Within GGA-PBEsol, In₃YN₄ [Pmmm, no. 47] is found to have a unit cell volume of 104.4 Å³, a number of atoms in the cell of 8 and a volume per atom of 13.05 Å³. Within r²SCAN, LaRhBN [P4/nmm] is found to have a unit-cell volume of 112.5 Å³ and a number of formula units Z of 2. AsP₃O₉ [Cc, no. 9] was studied in r²SCAN, where its unit cell volume (52 atoms) equals 664.6 Å³. hcp Zr was studied in LDA, where its cell volume V equals 43.41 Å³ and its number of atoms in the cell equals 2.